Computed values

With PBEsol on HSE06 bands+SOC, we obtain for Ge₃Si (space group No. 160) a hole mobility at 300 K (mean over directions) of 1848 cm²/(V s), a hole mobility at 300 K (in the basal plane) of 2123 cm²/(V s), a hole mobility at 300 K (along c) of 1299 cm²/(V s), a hole mobility at 300 K (in the strained plane, on average) of 2123 cm²/(V s) and a hole mobility at 300 K (normal to the strained plane) of 1299 cm²/(V s).